Calculated properties

Na5YMo4O16 (I41/a) was studied in DFT-r2SCAN, where its volume of the conventional unit cell equals 1467 Å³, its number of formula units Z equals 4 and its volume per atom equals 14.11 Å³. cubic CaNbO3 was studied in DFT-r2SCAN, where its volume of the conventional unit cell (5 atoms) equals 63.86 Å³ and its volume per atom equals 12.77 Å³. Within revPBE, SnSiO4 (F-43m) is found to have a volume of the conventional unit cell of 567.9 Å³, a number of atoms in the cell of 24 and a volume per atom of 23.66 Å³. Al5Sb3Te3 (Pmm2) was studied in DFT-r2SCAN, where its volume of the conventional unit cell equals 341.8 Å³ and its number of atoms in the cell equals 11.